DFT results

nickel tin antimonide (NiSnSb) [Pmn2_1, #31] by r2SCAN meta-GGA → permittivity at 633 nm (ε1) -2.5, permittivity at 633 nm (ε2) 35
copper silver molybdenum telluride (Cu3AgMo2Te8) [F222, #22] by DFT-LDA (remark: doubtful: it includes the strain energy of another functional's geometry) → energy of mixing from Cu2MoTe4 and Ag2MoTe4 in the P-42m structure 1.447 meV/atom